Calculated properties

formula  symmetry  theory  result
PbSc2(SeO3)4  P1, triclinic  r2SCAN  number of 6s electrons per lead atom in filled states 1.9; band center ε_6s − E_VBM of occupied Pb states -5.62 eV; number of 6p electrons per lead atom in filled states 0.8; band center ε_6p − E_VBM of occupied Pb states -2.89 eV; number of 3d electrons per scandium atom in filled states 1.2; band center ε_3d − E_VBM of occupied Sc states -3.27 eV
YMg5Sn6  C2/m  r2SCAN  number of 4d electrons per yttrium atom in filled states 2.3; Y 4d-band center vs. EF (occupied states) -2.35 eV; number of 5s electrons per tin atom in filled states 1.7; Sn 5s-band center vs. EF (occupied states) -7.26 eV; number of 5p electrons per tin atom in filled states 3.2; Sn 5p-band center vs. EF (occupied states) -2.72 eV
high-temperature cubic KClO4  -  r2SCAN  number of 3p electrons per potassium atom in filled states 6.0; band center ε_3p − E_VBM of occupied K states -11.26 eV; number of 3p electrons per chlorine atom in filled states 1.4; band center ε_3p − E_VBM of occupied Cl states -7.04 eV; number of 2p electrons per oxygen atom in filled states 4.7; band center ε_2p − E_VBM of occupied O states -2.62 eV
NiPdGaAl  F-43m, cubic  r2SCAN  number of 3d electrons per nickel atom in filled states 9.0; Ni 3d-band center vs. EF (occupied states) -2.00 eV; number of 4d electrons per palladium atom in filled states 9.3; Pd 4d-band center vs. EF (occupied states) -4.33 eV; number of 4s electrons per gallium atom in filled states 1.0; Ga 4s-band center vs. EF (occupied states) -8.00 eV
K5U2O4F9  C2/c, monoclinic  r2SCAN  number of 3p electrons per potassium atom in filled states 6.0; band center ε_3p − E_VBM of occupied K states -10.32 eV; number of 6d electrons per uranium atom in filled states 1.6; band center ε_6d − E_VBM of occupied U states -2.89 eV; number of 5f electrons per uranium atom in filled states 2.5; band center ε_5f − E_VBM of occupied U states -1.43 eV
sarcopside-type Ni3(PO4)2  P21/c  r2SCAN+U  number of 3d electrons per nickel atom in filled states 8.2; band center ε_3d − E_VBM of occupied Ni states -2.52 eV; number of 3p electrons per phosphorus atom in filled states 1.0; band center ε_3p − E_VBM of occupied P states -5.70 eV; number of 2p electrons per oxygen atom in filled states 5.1; band center ε_2p − E_VBM of occupied O states -3.54 eV
BaLaAl4  F-43m  r2SCAN  number of 3p electrons per aluminum atom in filled states 2.2; Al 3p-band center vs. EF (occupied states) -2.62 eV
YScTa2Ge2  P4mm  r2SCAN  number of 4d electrons per yttrium atom in filled states 2.1; Y 4d-band center vs. EF (occupied states) -2.15 eV; number of 3d electrons per scandium atom in filled states 1.8; Sc 3d-band center vs. EF (occupied states) -1.62 eV; number of 5d electrons per tantalum atom in filled states 4.1; Ta 5d-band center vs. EF (occupied states) -2.11 eV
CaMgGa  Pnma, orthorhombic  r2SCAN  number of 4s electrons per gallium atom in filled states 1.6; Ga 4s-band center vs. EF (occupied states) -5.96 eV; number of 4p electrons per gallium atom in filled states 3.6; Ga 4p-band center vs. EF (occupied states) -1.44 eV
Sr2Ir4Ga3Ge  P-4m2, tetragonal  r2SCAN  number of 5d electrons per iridium atom in filled states 8.2; Ir 5d-band center vs. EF (occupied states) -2.46 eV; number of 4s electrons per gallium atom in filled states 1.3; Ga 4s-band center vs. EF (occupied states) -6.94 eV; number of 4p electrons per gallium atom in filled states 2.2; Ga 4p-band center vs. EF (occupied states) -3.26 eV
CaIn3Ga  C2/m, monoclinic  r2SCAN  number of 4p electrons per gallium atom in filled states 2.3; Ga 4p-band center vs. EF (occupied states) -3.18 eV
Tl2PbBr4  Pbam  r2SCAN+rVV10  number of 4p electrons per bromine atom in filled states 5.4; band center ε_4p − E_VBM of occupied Br states -1.78 eV